First-principles data

| compound | space group | functional | remark | result |
|---|---|---|---|---|
| CrWN2 (chromium tungsten nitride) | Pmm2 | DFT-PBE | - | volume of the unit cell (Z = 1) 37.44 Å³; volume per atom 9.361 Å³ |
| Mo2WS6 | Cm | GFN1-xTB (tight binding) | doubtful: it relaxed to a cell whose proportions differ from the given one's by over 8% | unit cell volume 311.8 Å³; number of formula units Z 2 |
| SbSCl9 | R-3m | r2SCAN+D4 | - | unit cell volume (hexagonal axes, 66 atoms) 1781 Å³; volume per atom 26.99 Å³ |
| hcp elemental chromium | P63/mmc | DFT-PBEsol | - | cell volume (2 atoms) 22.92 Å³ |
| InGa2As2Sb | I-4m2 | PET-OMat-S (machine-learned potential) | - | unit cell volume (Z = 2) 333.5 Å³; volume per atom 27.79 Å³ |
| SnGeO3 | Amm2 | DFT (LDA) | - | unit-cell volume 130.0 Å³; number of formula units Z 2 |
| Nb-Mo-Rh compound NbMo2Rh | P42/mmc | DFT-r2SCAN | - | unit cell volume (Z = 2) 126.2 Å³ |
| BaCaThO4 | Pmc21 | DFT-r2SCAN | - | conventional cell volume 242.1 Å³; number of atoms in the cell 14 |
| NaVF3 | Pnma | r2SCAN+rVV10 | - | unit cell volume 238.0 Å³; number of formula units Z 4 |
| KNi(N2HS2)(CN)2 | P21/c | r2SCAN+rVV10 | - | volume of the unit cell (Z = 4) 744.5 Å³ |
| V-Ga compound V5Ga | Cmmm | optB88-vdW | - | cell volume (12 atoms) 161.6 Å³; volume per atom 13.47 Å³ |
| RbTcF6 (rubidium technetium fluoride) | Fm-3m | r2SCAN+rVV10 | - | unit cell volume 800.6 Å³; number of atoms in the cell 32; volume per atom 25.02 Å³ |